Simulation summary

TeSe2 (R-3m)
functional: r²SCAN+D3(BJ)
E − E(C2): 18.98 meV atom⁻¹